First-principles data

La2Ni2SnSiN2 (P4mm, No. 99) / PET-OMat-S (machine-learned potential) / unit cell volume 134.7 Å³ / number of atoms in the cell 8
ZrWMo2N4 (P-3m1, No. 164) / SevenNet-l3i5 (machine-learned potential) / unit cell volume 86.55 Å³ / number of atoms in the cell 8
MoFe2Al (Fm-3m, No. 225) / PBEsol (remark: not the ground state) / unit cell volume 192.9 Å³ / number of formula units Z 4 / volume per atom 12.05 Å³
Pd2Si (R-3m) / rSCAN / unit cell volume (hexagonal axes) 267.3 Å³ / number of formula units Z 6
Ti3In5 (Cmmm, No. 65) / MACE-MPA-0 (machine-learned potential) / unit cell volume (16 atoms) 323.7 Å³
NaCdP (P6_3/mmc, No. 194) / vdW-DF / unit cell volume (Z = 2) 146.8 Å³
SrHf2CoP4 (Cmmm) / r2SCAN / unit cell volume (32 atoms) 632.6 Å³
FeNbI7 (Cm, No. 8) / r2SCAN+U / unit cell volume (Z = 2) 812.5 Å³